Calculated properties

Calculations on tetragonal Ag$_2$Rh$_5$ (space group I4/mmm, #139) with PET-MAD-S 1.6 (machine-learned potential) yield a C$_{44}$ of 92.91 GPa, a Poisson's ratio from the Hill-averaged bulk and shear moduli of 0.287, a polycrystalline longitudinal elastic wave velocity v$_l$ of 4.988 km/s, a polycrystalline transverse sound velocity of 2.728 km/s and a Debye temperature from elastic constants of 369.8 K.
With r²SCAN, we obtain for CaMnHf2N4 (space group Cmcm) a Ca 3d partial density of states at the Fermi level per eV per Ca atom of 0.018, a Mn 3d partial density of states at the Fermi level per eV per Mn atom of 0.15, a Hf 5d partial density of states at the Fermi level per eV per Hf atom of 0.024 and a N 2p partial density of states at the Fermi level per eV per N atom of 0.035.
With HSE06, we obtain for monoclinic CrI$_6$Mg$_2$ (space group C2/m, #12) a theoretical E$_g$^dir of 2.46 eV and a theoretical SOC-corrected band gap of 2.35 eV.
With r²SCAN+rVV10, we obtain for monoclinic CsNp$_2$Rb$_3$S$_6$ (space group C2/m, #12) a Np–S nearest-neighbor distance of 2.53 Å, a Rb–S nearest-neighbor distance of 3.13 Å and a Cs–S nearest-neighbor distance of 3.30 Å.